DFT results

cubic MnRhCoGe [F-43m, No. 216], +2% uniaxial strain along [111] / PBEsol / orbital moment m<sub>orb</sub> of the most strongly magnetic element: 0.023 μ_B / E<sub>strained</sub> − E<sub>unstrained</sub>: 3.935 meV per atom / uniaxial stress σ (positive in tension): 5.010 GPa